Simulation summary

Crystal; Symmetry; Method; Result
In6AlAs2Bi5; Cm; r2SCAN; volume of the unit cell (Z = 2) 963.2 Å³
LaTiRh2Zn; I-4m2; r2SCAN; volume of the unit cell (10 atoms) 189.5 Å³